Calculated properties

TiCuSn (P63mc) was studied in PBEsol+DMFT at 600 K with a fixed double counting, where its minimum of the magnetic-ion character at the VBM and at the CBM (DMFT, 0 if gapless or if the gap is set by a wide band) equals 0.00 % and its electronic heat capacity coefficient by DMFT equals 5.82 mJ/(mol K²).